{"formula": "Br3Nb", "sg": "P-1", "xc": "r2SCAN+rVV10", "4d orbital population per Nb atom (occupied states)": 3.9, "mean energy of the filled niobium 4d states measured from the valence band edge [eV]": -3.19, "4p orbital population per Br atom (occupied states)": 5.2, "mean energy of the filled bromine 4p states measured from the valence band edge [eV]": -4.09}
{"formula": "amorphous Al2SiO5", "case": "In on Al's site", "xc": "HSE06", "remark": "this method missed its lab check; a learned potential made the glass; HSE06 spreads holes too much in silica; often inside a band", "σ of the vertical level E − E_V over sites, q = -1 → -2 [eV]": 0.36}
{"formula": "HfAu2Zn", "sg": "P4/mmm", "xc": "r2SCAN", "saturation magnetic polarisation J_s [T]": 0.11, "spin polarisation P(E_F) [%]": 21}
{"formula": "Mg3SeS2", "sg": "Immm", "case": "Se vacancy, in the growth that favours it most", "xc": "r2SCAN with HSE06 band edges", "remark": "further charges may be stable", "E_form at the VBM (q = +2) [eV]": -2.70, "E_form at the VBM (q = +1) [eV]": -0.85, "E_form at the VBM (q = 0) [eV]": 1.46}
{"formula": "ordered Ga0.2Al0.8P", "sg": "Imm2", "case": "P self-interstitial (P_i)", "xc": "r2SCAN with HSE06 band edges", "unpaired electron number in the q = +1 state": 0.00, "unpaired electron number in the q = 0 state": 1, "unpaired electron number in the q = -1 state": 0.00}
{"formula": "Ga2CrVO6", "sg": "R3", "case": "at 300 K", "xc": "r2SCAN+U", "phonon frequency at which cumulative κ_lat reaches 50% of the total [cm⁻¹]": 84, "phonon frequency at which cumulative κ_lat reaches 90% of the total [cm⁻¹]": 252}
{"formula": "Mo2Ni9Zn", "sg": "P4/mmm", "xc": "r2SCAN", "average Bader charge of Mo [e]": 0.76, "average Bader charge of Ni [e]": -0.20, "average Bader charge of Zn [e]": 0.30}
{"formula": "Tl2ZnI4", "sg": "P21", "xc": "r2SCAN+rVV10", "effective hole mass along a direction tilted 6° from the normal to the a–b plane [m0]": 0.76, "m_h at 6° to [100] [m0]": 1.8, "effective mass of holes in the b direction [m0]": 2.3}